We ran r²SCAN on Ti3Mo5C3 (P4/mmm, no. 123) and found that its unit-cell volume (11 atoms) is 141.9 Å³ and its volume per atom is 12.90 Å³.

When BiF5 (P63/mmc) is calculated with optB88-vdW, the unit-cell volume is 192.8 Å³ and the number of formula units Z is 2.

When ZrCl4 (P2/c, no. 13) is calculated with LDA, the unit-cell volume (10 atoms) is 250.0 Å³ and the volume per atom is 25.00 Å³.

We ran LDA on BiTeSe4 (P-1, no. 2) and found that its unit-cell volume (Z = 1) is 157.3 Å³ and its volume per atom is 26.22 Å³.

We ran PET-OMAD-S (machine-learned potential) on MoSnS3Se (C2/m, no. 12) and found that its unit-cell volume (24 atoms) is 531.5 Å³.

When LaC2 (Fm-3m) is calculated with HSE06, the unit-cell volume is 211.6 Å³ and the number of formula units Z is 4.

We ran PBEsol on Li4SrSe2I2 (P4/mmm, no. 123) and found that its unit-cell volume (Z = 1) is 246.7 Å³.

We ran PBEsol on Fe5Ge (P4/mmm, no. 123) (remark: doubtful: it relaxed to a cell whose proportions differ from the given one's by over 8%) and found that its unit-cell volume (6 atoms) is 66.89 Å³.

When orthorhombic BiTaO4 is calculated with r2SCAN+rVV10, the unit-cell volume (24 atoms) is 328.1 Å³.

When Ho5Tl4 (P63/mcm, no. 193) is calculated with r²SCAN, the unit-cell volume (Z = 2) is 488.5 Å³.

When dimorphite (As4S3) (Pnma) is calculated with PBEsol, the unit-cell volume (Z = 4) is 718.2 Å³ and the volume per atom is 25.65 Å³.

We ran LDA on ScGe (Cmcm) and found that its unit-cell volume is 144.0 Å³ and its number of formula units Z is 4.

When HgPdS2 (C2/m, no. 12) is calculated with r²SCAN, the unit-cell volume (Z = 2) is 175.3 Å³.

When YSc3AlN5 (Cm, no. 8) is calculated with PET-OMat-S+D3(BJ) (machine-learned potential), the unit-cell volume is 228.1 Å³ and the number of formula units Z is 2.

We ran r2SCAN+rVV10 on K2NiAs2 (Cmcm, no. 63) and found that its unit-cell volume (Z = 4) is 538.4 Å³.

When CsPbBr2Cl (Cmcm, no. 63) is calculated with HSEsol, the unit-cell volume (Z = 4) is 723.6 Å³ and the volume per atom is 36.18 Å³.